Calculated properties

DFT (r2SCAN) gives VNi6Zn3 in P21/m an energy above hull (E_hull) of 37 meV atom⁻¹, a cohesive energy per atom of 3.90 eV per atom, a DOS(E_F) of 0.56 per eV per atom, a bare electronic specific heat coefficient γ of 13.3 mJ/(mol K²) and a ρ of 8.77 g cm⁻³.

DFT (PBEsol) predicts that HfZrH4 in P4/mmm has an average linear CTE at 300 K of 5.476 10⁻⁶/K, a Grüneisen parameter at 300 K of 1.291, a heat capacity C_p at 300 K of 59.052 J/(mol K) and an entropy (298.15 K) of 74.22 J/(mol K).

DFT (r2SCAN) gives AgMnOTe in P4/nmm an energy above hull (E_hull) of 81 meV atom⁻¹, a cohesive energy per atom of 3.75 eV per atom, a DOS(E_F) of 0.22 per eV per atom, a bare electronic specific heat coefficient γ of 2.12 mJ/(mol K²), a ρ of 6.40 g cm⁻³ and a ΔH_f (incl. SOC) of -0.941 eV per atom.

DFT (r2SCAN) gives Sr2RuIrIn4 in Amm2 an energy above hull (E_hull) of 105 meV atom⁻¹, a cohesive energy per atom of 3.72 eV per atom, a DOS(E_F) of 0.56 per eV per atom, a bare electronic specific heat coefficient γ of 10.48 mJ/(mol K²), a ρ of 7.92 g cm⁻³ and a ΔH_f (incl. SOC) of -0.388 eV per atom.

DFT (r2SCAN) gives ordered SrIn0.5Ga1.5 in Fmmm an energy above hull (E_hull) of 37 meV atom⁻¹, a cohesive energy per atom of 2.99 eV per atom, a DOS(E_F) of 0.41 per eV per atom, a bare electronic specific heat coefficient γ of 2.88 mJ/(mol K²) and a ρ of 5.03 g cm⁻³.

r2SCAN+rVV10, harmonic, at constant volume gives Cs7Ag4 in C2/m a r2SCAN harmonic phonon heat capacity at 298 K of 272 J/(mol K).

PBEsol+DMFT predicts that TaNb2VN4 in P3m1 has a Sommerfeld coefficient of 0.976 mJ/(mol K²).

DFT (r2SCAN) predicts that antifluorite dimagnesium carbide (Mg2C) has a heat capacity C_v at 50 K of 4.8 J/(mol K), a heat capacity C_v at 100 K of 18.9 J/(mol K), a heat capacity C_v at 200 K of 45.9 J/(mol K), a heat capacity C_v at 298 K of 58.8 J/(mol K), a heat capacity C_v at 600 K of 70.2 J/(mol K) and a heat capacity C_v at 1000 K of 73.2 J/(mol K).